DFT results

## B2CS [I-42d], holes
HSE06 + spin-orbit coupling results
peak thermoelectric power factor per relaxation time at 600 K for a thermopower magnitude of 100 μV/K or more: 26 ×10¹⁰ W/(m K² s)

## Tl2SeCl2F4 [I4/mmm, No. 139]
r2SCAN results
E above hull: 67 meV per atom
atomisation energy per atom: 2.91 eV atom⁻¹
D_calc: 5.63 g/cc
ΔHf (incl. SOC): -1.440 eV atom⁻¹